Crystal & Case & Theory & Remark & Total magnetic moment in charge state +5 [Bohr magnetons] \\
\hline
m-HfO$_{2}$ & N–Y defect pair ($\mathrm{N_{O}}$–$\mathrm{Y_{Hf}}$) & HSE & the host may rearrange around N_O–Y_Hf(+5); N_O–Y_Hf(+5) may not be converged & 1 \\